melt-quenched amorphous Hf₃₇O₄₀.₉N₂₂; r²SCAN+rVV10 (remark: a learned potential made the glass); harmonic heat capacity (100 K): 0.110 J/(g K); harmonic heat capacity (150 K): 0.159 J/(g K); harmonic heat capacity (200 K): 0.198 J/(g K); harmonic heat capacity (250 K): 0.228 J/(g K); harmonic heat capacity (300 K): 0.250 J/(g K); harmonic heat capacity (400 K): 0.278 J/(g K)
melt-quenched amorphous Si₃₂.₄Mg₅.₃O₄₆.₇N₁₅.₆; r²SCAN+rVV10 (remark: a learned potential made the glass); harmonic heat capacity (100 K): 0.235 J/(g K); harmonic heat capacity (150 K): 0.392 J/(g K); harmonic heat capacity (200 K): 0.527 J/(g K); harmonic heat capacity (250 K): 0.642 J/(g K); harmonic heat capacity (300 K): 0.738 J/(g K); harmonic heat capacity (400 K): 0.882 J/(g K)
melt-quenched amorphous Si:H (71 at.% Si and 29 at.% H, density 2.056 g/cm³); r²SCAN+rVV10 (remark: a learned potential made the glass); harmonic heat capacity (100 K): 0.315 J/(g K); harmonic heat capacity (150 K): 0.491 J/(g K); harmonic heat capacity (200 K): 0.637 J/(g K); harmonic heat capacity (250 K): 0.748 J/(g K); harmonic heat capacity (300 K): 0.829 J/(g K); harmonic heat capacity (400 K): 0.934 J/(g K)
amorphous cobalt-iron-phosphorus (51 at.% Co, 29 at.% Fe and 20 at.% P); DFT-r2SCAN (remark: a learned potential made the glass); harmonic heat capacity (100 K): 0.242 J/(g K); harmonic heat capacity (150 K): 0.334 J/(g K); harmonic heat capacity (200 K): 0.384 J/(g K); harmonic heat capacity (250 K): 0.413 J/(g K); harmonic heat capacity (300 K): 0.430 J/(g K); harmonic heat capacity (400 K): 0.449 J/(g K)